Simulation summary

| formula | symmetry | method | remark | total spin moment [μB/formula unit] |
|---|---|---|---|---|
| lanthanum scandium nitride LaScN₂ | R3̄m | HSE06 hybrid DFT | - | 0.00 |
| barium cobalt fluoride BaCoF₆ | R3̄m | WC | other calculations of this phase find no net moment | 1.00 |
| C15 ZrV₂ | Fd3̄m | vdW-DF-cx | - | 0.00 |
| titanium manganese telluride TiMnTe₄ | P3̄m1 | rev-vdW-DF2 | - | 2.62 |
| TlLaSiO₄ | P2₁2₁2₁ | r2SCAN meta-GGA | - | 0.00 |
| NbCl5 | C2/m | r2SCAN+rVV10 | - | 0.00 |
| RbPO₃ | P4̄2₁c | r2SCAN meta-GGA | - | 0.00 |
| lithium chromium molybdenum oxide Li₂CrMoO₄ | Pmc2₁ | r2SCAN+rVV10 | - | 0.78 |